Computed values

Crystal, Space group, System, Theory, Result, experiment
NiPt2F11, Ibam, -, r2SCAN+U+rVV10, volume 13 Å³/atom, -
cubic CdSe, F-43m, -1% uniaxial strain along [110], r2SCAN+D3(BJ), calculated smallest direct gap 0.980 eV, "unstrained CdSe (sphalerite, F-43m): band gap 1.7 eV (300 K, direct)"